Simulation summary

According to r²SCAN+rVV10 with HSE06 band edges, Sb2S3(100) (Pnma) on an AlAs(110) (F-43m) substrate has a barrier height for holes going from Sb2S3 to AlAs of -0.96 eV and a barrier height for electrons going from AlAs to Sb2S3 of -1.16 eV.